Simulation summary

Within r²SCAN, Ir7La4Ge6 (space group Im-3m) is found to have an optical reflectivity R at 450 nm of 50 %, an optical reflectivity R at 550 nm of 53 %, an optical reflectivity R at 633 nm of 52 % and an optical reflectivity R at 650 nm of 51 %.
Al2Cu5Si (space group I4/mmm) was studied in r²SCAN, where its optical reflectivity R at 450 nm equals 55 %, its optical reflectivity R at 550 nm equals 70 %, its optical reflectivity R at 633 nm equals 75 % and its optical reflectivity R at 650 nm equals 75 %.
Within r²SCAN, PtSr (space group Cmcm) is found to have an optical reflectivity R at 450 nm of 45 %, an optical reflectivity R at 550 nm of 40 %, an optical reflectivity R at 633 nm of 41 % and an optical reflectivity R at 650 nm of 41 %.
CaSr2Si6 (space group P6/mmm) was studied in r²SCAN, where its optical reflectivity R at 450 nm equals 25 %, its optical reflectivity R at 550 nm equals 55 %, its optical reflectivity R at 633 nm equals 67 % and its optical reflectivity R at 650 nm equals 69 %.
ZnPdNiCa2 (space group Imm2) was studied in r²SCAN, where its optical reflectivity R at 450 nm equals 50 %, its optical reflectivity R at 550 nm equals 53 %, its optical reflectivity R at 633 nm equals 56 % and its optical reflectivity R at 650 nm equals 57 %.
Within r²SCAN, Cu3Ca2As4 (space group Ibam) is found to have an optical reflectivity R at 450 nm of 40 %, an optical reflectivity R at 550 nm of 42 %, an optical reflectivity R at 633 nm of 41 % and an optical reflectivity R at 650 nm of 41 %.
Within r²SCAN, Al3Co2Ti (space group P4/mmm) is found to have an optical reflectivity R at 450 nm of 44 %, an optical reflectivity R at 550 nm of 46 %, an optical reflectivity R at 633 nm of 50 % and an optical reflectivity R at 650 nm of 51 %.
Within r²SCAN, YPd4Sn6 (space group I-42m) is found to have an optical reflectivity R at 450 nm of 58 %, an optical reflectivity R at 550 nm of 56 %, an optical reflectivity R at 633 nm of 54 % and an optical reflectivity R at 650 nm of 54 %.
Within r²SCAN, CaPd4Zn2Ga (space group R-3m) is found to have an optical reflectivity R at 450 nm of 47 %, an optical reflectivity R at 550 nm of 56 %, an optical reflectivity R at 633 nm of 65 % and an optical reflectivity R at 650 nm of 66 %.
ZnCu10 (space group C2/m) was studied in r²SCAN, where its optical reflectivity R at 450 nm equals 57 %, its optical reflectivity R at 550 nm equals 68 %, its optical reflectivity R at 633 nm equals 77 % and its optical reflectivity R at 650 nm equals 81 %.
Within r²SCAN, Al3Au8Ag2 (space group Cmmm) is found to have an optical reflectivity R at 450 nm of 66 %, an optical reflectivity R at 550 nm of 71 %, an optical reflectivity R at 633 nm of 79 % and an optical reflectivity R at 650 nm of 80 %.
Within r²SCAN, Zn4Sr3Ge2 (space group C2/m) is found to have an optical reflectivity R at 450 nm of 41 %, an optical reflectivity R at 550 nm of 46 %, an optical reflectivity R at 633 nm of 54 % and an optical reflectivity R at 650 nm of 56 %.
Within r²SCAN, Hf5BN4 (space group I4/m) is found to have an optical reflectivity R at 450 nm of 26 %, an optical reflectivity R at 550 nm of 37 %, an optical reflectivity R at 633 nm of 64 % and an optical reflectivity R at 650 nm of 68 %.
GaAgMgCa (space group F-43m) was studied in r²SCAN, where its optical reflectivity R at 450 nm equals 64 %, its optical reflectivity R at 550 nm equals 73 %, its optical reflectivity R at 633 nm equals 73 % and its optical reflectivity R at 650 nm equals 73 %.
Within r²SCAN, Sc2MgRh4In (space group P4/mmm) is found to have an optical reflectivity R at 450 nm of 41 %, an optical reflectivity R at 550 nm of 43 %, an optical reflectivity R at 633 nm of 59 % and an optical reflectivity R at 650 nm of 60 %.
C15 TaV2 (space group Fd-3m) was studied in r²SCAN, where its optical reflectivity R at 450 nm equals 64 %, its optical reflectivity R at 550 nm equals 64 %, its optical reflectivity R at 633 nm equals 64 % and its optical reflectivity R at 650 nm equals 63 %.
Within r²SCAN, AgCu3 (space group Imma) is found to have an optical reflectivity R at 450 nm of 57 %, an optical reflectivity R at 550 nm of 67 %, an optical reflectivity R at 633 nm of 75 % and an optical reflectivity R at 650 nm of 78 %.
SnInZn (space group P-1) was studied in r²SCAN, where its optical reflectivity R at 450 nm equals 85 %, its optical reflectivity R at 550 nm equals 84 %, its optical reflectivity R at 633 nm equals 85 % and its optical reflectivity R at 650 nm equals 85 %.
Within r²SCAN, GaZn3Y2 (space group Pmm2) is found to have an optical reflectivity R at 450 nm of 36 %, an optical reflectivity R at 550 nm of 46 %, an optical reflectivity R at 633 nm of 58 % and an optical reflectivity R at 650 nm of 60 %.
CrB-type ScSi (space group Cmcm) was studied in r²SCAN, where its optical reflectivity R at 450 nm equals 44 %, its optical reflectivity R at 550 nm equals 41 %, its optical reflectivity R at 633 nm equals 41 % and its optical reflectivity R at 650 nm equals 42 %.
Within r²SCAN, Cu3PtPd2 (space group Cmmm) is found to have an optical reflectivity R at 450 nm of 56 %, an optical reflectivity R at 550 nm of 58 %, an optical reflectivity R at 633 nm of 64 % and an optical reflectivity R at 650 nm of 64 %.
LaY5Ag4 (space group P4/mmm) was studied in r²SCAN, where its optical reflectivity R at 450 nm equals 47 %, its optical reflectivity R at 550 nm equals 55 %, its optical reflectivity R at 633 nm equals 58 % and its optical reflectivity R at 650 nm equals 59 %.
Ir3MgB2 (space group P6/mmm) was studied in r²SCAN, where its optical reflectivity R at 450 nm equals 46 %, its optical reflectivity R at 550 nm equals 45 %, its optical reflectivity R at 633 nm equals 41 % and its optical reflectivity R at 650 nm equals 39 %.
Ni6FeTi (space group P4/mmm) was studied in r²SCAN, where its optical reflectivity R at 450 nm equals 66 %, its optical reflectivity R at 550 nm equals 69 %, its optical reflectivity R at 633 nm equals 68 % and its optical reflectivity R at 650 nm equals 68 %.